First-principles data

[DFT (r2SCAN)] Pt5Au [C2/m]: unscreened plasma energy of the conduction electrons = 6.30 eV, minimum unscreened plasma energy over polarizations = 5.35 eV, localised surface plasmon Q factor (−ε_1/ε_2) for 633 nm light = 1.0, solar energy absorption of an opaque layer = 21 %, daylight transmission at 10 nm thickness = 20 %, width of the hyperbolic region = 0.00 eV
[r2SCAN+rVV10] Rb2HgHCl5 [Cmc21]: cell volume per atom = 27.2 A^3/atom